[HSE06 hybrid DFT] C₆H₄CrErNO₆ [P2₁2₁2₁] (remark: 4f levels left out): calculated band gap = 3.6 eV
[HSE06 hybrid DFT] Y₆ZnAg [I4/mmm]: calculated band gap = 0.0 eV